| compound | space group | method | remark | result |
|---|---|---|---|---|
| CuSn2Sb3 | R3m | r²SCAN+rVV10 | - | volume of the unit cell (hexagonal axes) 462.8 Å³; number of formula units Z 3 |
| Cr3C | Pnma | DFT (PBEsol) | - | volume of the unit cell 150.9 Å³; number of formula units Z 4; volume per atom 9.430 Å³ |
| Ru2AuGa4 | I4/mmm | PET-OMat-S (machine-learned potential) | - | volume of the unit cell (14 atoms) 229.3 Å³ |
| Tm5NiBi9 | P4/n | DFT (PBE) | - | volume of the unit cell (Z = 2) 860.4 Å³ |
| K3TaSe3S | Cm | r2SCAN meta-GGA | - | volume of the unit cell 523.4 Å³; number of atoms in the cell 16; volume per atom 32.71 Å³ |
| MgSb2F8 | C2/m | r²SCAN+D3(BJ) | - | volume of the unit cell 309.6 Å³; number of formula units Z 2 |
| NbWMo2S8 | Pmm2 | PBE+D3(BJ) | - | volume of the unit cell (Z = 1) 210.6 Å³ |
| SrOsRuO6 | P312 | DFT-LDA | - | volume of the unit cell (9 atoms) 118.1 Å³ |
| Lu2HfN3 | P-3m1 | r2SCAN meta-GGA | - | volume of the unit cell 75.44 Å³; number of atoms in the cell 6 |
| B5N4As | Imm2 | PET-MAD-S 1.6 (machine-learned potential) | - | volume of the unit cell 142.8 Å³; number of formula units Z 2 |
| Na3RhSi | P4/mmm | r2SCAN meta-GGA | - | volume of the unit cell 531.8 Å³; number of formula units Z 4; volume per atom 26.59 Å³ |
| Sr3Ce2PaN6 | C2/m | r2SCAN meta-GGA | - | volume of the unit cell 414.0 Å³; number of formula units Z 2 |
| W2Sb4O13 | P1 | r²SCAN+U | - | volume of the unit cell 255.5 Å³; number of formula units Z 1 |
| TlIn | R-3m | DFT-LDA | - | volume of the unit cell (hexagonal axes) 157.1 Å³; number of atoms in the cell 6 |
| K3Nb2AsSe11 | Cc | BLYP | it relaxed far from the starting structure | volume of the unit cell (Z = 4) 2294 Å³ |
| ScNi | Pm-3m | DFT (PBE) | - | volume of the unit cell 31.82 Å³; number of formula units Z 1; volume per atom 15.91 Å³ |